{"compound": "Ca2PbCuF8", "space_group": "P-1", "method": "r2SCAN+U", "energy above the convex hull [meV/atom]": 64, "crystal density [g/cc]": 4.93, "spin-orbit-corrected formation energy per atom [eV per atom]": -3.157}
{"compound": "Zr6ScHfSb4P4", "space_group": "Cm, No. 8", "method": "PET-OMAD-S (machine-learned potential)", "E_form [eV per atom]": -1.22}